| Formula | Space group | System | Method | E_ads^RPA(CO) [eV] |
|---|---|---|---|---|
| orthorhombic LiDy2Ir2 | Immm, #71 | (112) face | RPA, on RPBE's structures | -1.93 |